DFT results

HfS₃/SnS bilayer by r²SCAN+rVV10 → areal binding energy 16.90 meV Å⁻², interlayer spacing 3.418 angstrom, interface dipole Δ 0.047 eV
rhombohedral InZnPS (R3m), electron carriers by HSE06+SOC → Seebeck coefficient S at T = 300 K and doping concentration 1e+18 cm⁻³ -261 μV K⁻¹, Seebeck coefficient S at T = 300 K and doping concentration 1e+19 cm⁻³ -99 μV K⁻¹, Seebeck coefficient S at T = 300 K and doping concentration 1e+20 cm⁻³ -27 μV K⁻¹
Sb3Al2P3As2 (Imm2) by r²SCAN → volumetric mass density 4.213 g/cm3, mean distance to the closest neighbouring atom 2.539 angstrom, cell length a 3.910 angstrom, b-axis lattice constant 3.954 angstrom, unit-cell edge length c 33.76 angstrom, mean Sb-site bond distance (CN = 4) 2.738 angstrom
cubic CaF₂ (Fm3̄m), pair made of Y on the Ca site and H at an interstitial site by r²SCAN (remark: the host may rearrange around Y_Ca–H_i(-1)) → (0/−) thermodynamic transition level above the valence band edge 7.76 eV